SevenNet-l3i5 (machine-learned potential) predicts that NiPd5Si3 (space group I-4m2) has a unit cell volume of 275.7 Å³, a number of atoms in the cell of 18 and a volume per atom of 15.32 Å³.

LAK predicts that ZrRuCoSi2 (space group I-4m2) has a unit cell volume (10 atoms) of 147.7 Å³.

DFT-r2SCAN predicts that Mg3Ag2Sn (space group P4/mmm) has a unit-cell volume of 119.4 Å³ and a number of atoms in the cell of 6.

DFT-PBEsol predicts that Mn4Co3Ni (space group Amm2) has a volume of the conventional unit cell (Z = 2) of 162.1 Å³ and a volume per atom of 10.13 Å³.

SevenNet-l3i5 (machine-learned potential) gives BaMnNiSbAs (space group C2221) a unit cell volume (20 atoms) of 457.5 Å³ and a volume per atom of 22.87 Å³.

DFT-PBE predicts that ErRhSn (space group P-62m) has a unit cell volume (Z = 3) of 187.7 Å³ and a volume per atom of 20.86 Å³.

DFT-r2SCAN gives HfFe9Ge4Si2Bi (space group R3m) a volume of the unit cell (hexagonal axes, 51 atoms) of 713.0 Å³.

DFT-r2SCAN gives Ga3AsSb2 (space group Cm) a cell volume of 262.8 Å³ and a number of atoms in the cell of 12.